Calculated properties

## ZnPbAs2 in I-42d, tetragonal, at 2 GPa
PBEsol results
lowest ω_opt(Γ) (< 0 if imaginary): 41.49 cm⁻¹